First-principles data

Formula	Space group	System	Method	Result
delafossite AgGaO2	R-3m	[11-20] axis strained uniaxially by -1%	PET-OMAD-S (machine-learned potential)	lowest optical phonon at the zone centre (negative if imaginary) 79.24 cm⁻¹
CdHg2Be2Te5	R3m	-	PET-OMAD-S (machine-learned potential)	lowest optical phonon at the zone centre (negative if imaginary) 12.80 cm⁻¹
L12 TaCo3	Pm-3m	+2.4% (111) biaxial strain, out-of-plane dimension fixed	EAM (force field)	lowest optical phonon at the zone centre (negative if imaginary) 142.6 cm⁻¹
delta′-NbN	-	+1.5% strain along the [1-100] axis, no transverse cell relaxation	HSE06 hybrid DFT	lowest optical phonon at the zone centre (negative if imaginary) 168.5 cm⁻¹
Cs2Sn2Cl5I	Amm2	-	DFT (PBEsol)	lowest optical phonon at the zone centre (negative if imaginary) 10.89 cm⁻¹
RbICl	P1	at the lattice parameters of KICl	DFT (PBEsol)	lowest optical phonon at the zone centre (negative if imaginary) 11.59 cm⁻¹; mean electronic relative permittivity 3.885; long-wavelength refractive index (mean over directions) 1.971
InAlTe3	Cmc21	-	DFT-LDA	lowest optical phonon at the zone centre (negative if imaginary) 25.17 cm⁻¹
HgSe	P3221	[1-100] axis strained uniaxially by -2.25%	HSE06 hybrid DFT	lowest optical phonon at the zone centre (negative if imaginary) 28.21 cm⁻¹